DFT results

Crystal & System & Functional & Remark & Result \\
\hline
Ir2Si on GaSb(001) & - & r2SCAN with HSE06 band edges & this method failed its lab check & electron barrier 0.32 eV; hole barrier 0.22 eV \\
orthorhombic NiB(110) on trigonal Er$_{2}$O$_{2}$Se(01$\bar{1}$1) & - & r2SCAN+rVV10 with HSE06 band edges & this method failed a lab check: a barrier's change between two metals on one substrate; 4f levels left out & electron barrier 1.39 eV; hole barrier 1.59 eV \\
Pm-3m TbZn(110) on P63/mmc LiNbO2(0001), fit 2 & - & r2SCAN+rVV10 with HSE06 band edges & this method failed a lab check: a barrier's change between two metals on one substrate; 4f levels left out & electron barrier 0.854 eV; hole barrier 1.50 eV \\
In on Ga$_{2}$AsP(110) & - & r2SCAN with HSE06 band edges & this method failed a lab check: a barrier's change between two contacts on one III–V crystal; this method failed a lab check: a barrier's change between two nitrides or other such compounds on Si or Ge & electron barrier 1.33 eV; hole barrier 0.477 eV \\
orthorhombic SrRuO$_{3}$(010) on orthorhombic SrHfO$_{3}$(010) & - & r2SCAN+rVV10 with HSE06 band edges & this method failed a lab check: a barrier's change between two metals on one substrate & electron barrier 2.91 eV; hole barrier 2.83 eV \\
TaMoN on c-BN(001) & - & r2SCAN with HSE06 band edges & this method failed its lab check & electron barrier 2.31 eV; hole barrier 3.47 eV \\
(101)-oriented NiSi contact on (111)-oriented silicon, with nitrogen substituted for silicon at the interface & 1.95×10¹⁴ per cm² & r2SCAN & another sort of site lies lower; an idealized interface; this method failed its lab check & electron barrier 0.62 eV; hole barrier 0.16 eV \\
PdS$_{2}$ monolayer contacted by TiC(100) & - & r2SCAN+rVV10 with HSE06 band edges & this method failed a lab check: a barrier's change between two contacts, against spectra & electron barrier 0.568 eV; hole barrier 1.669 eV \\
Pt(111) on CeO2(111) (fluorite structure) & - & r2SCAN+rVV10 with HSE06 band edges & - & electron barrier 0.950 eV \\
VN on 4H-SiC(0001) & - & r2SCAN with HSE06 band edges & this method failed its lab check & electron barrier 1.85 eV; hole barrier 1.29 eV \\
SnS monolayer contacted by Nb(100) & - & r2SCAN+rVV10 with HSE06 band edges & the sheet didn't stay whole; this method failed a lab check: a barrier's change between two contacts, against spectra & electron barrier 0.952 eV; hole barrier 1.185 eV \\
P63/mmc Ti3Al(0001) on Fddd Ag2SeO4(001) & - & r2SCAN+rVV10 with HSE06 band edges & this method failed a lab check: a barrier's change between two metals on one substrate & electron barrier -0.01 eV; hole barrier 2.04 eV \\
NiSi on InGaAs$_{2}$(110) & - & r2SCAN with HSE06 band edges & this method failed a lab check: a barrier's change between two contacts on one III–V crystal; this method failed a lab check: a barrier's change between two nitrides or other such compounds on Si or Ge & electron barrier -0.156 eV; hole barrier 0.674 eV \\
Pm-3m LaPd3(110) on P-3m1 CaMg2Sb2(0001) & - & r2SCAN+rVV10 with HSE06 band edges & this method failed a lab check: a barrier's change between two metals on one substrate & electron barrier 0.978 eV; hole barrier 0.196 eV \\
cubic Ag(111) on cubic Cu$_{2}$O(111) & - & r2SCAN+rVV10 with HSE06 band edges & this method failed a lab check: a barrier's change between two metals on one substrate & electron barrier 0.896 eV; hole barrier 1.06 eV \\
cubic Fe$_{4}$N(110) on tetragonal CdZnTe$_{2}$(100) [zincblende (110)] & - & r2SCAN+rVV10 with HSE06 band edges & this method failed a lab check: a barrier's change between two metals on one substrate & electron barrier 0.596 eV; hole barrier 0.934 eV \\